| Formula | Space group | System | Functional | Computed smallest direct gap [eV] |
|---|---|---|---|---|
| BaInP | Pnma | (100) surface, 3.8 Å film | SG4 | 0.637 |